DFT results

Al2Ir2Ca [P4/mbm] by r2SCAN -> field gradient Vzz (Ca) 6.66 ×10²¹ V/m², field gradient's asymmetry (Ca) 0.00, quadrupole coupling size (Ca) 6.57 MHz, highest NQR line (Ca) 1.41 MHz, field gradient Vzz (Al) -1.23 ×10²¹ V/m², field gradient's asymmetry (Al) 0.06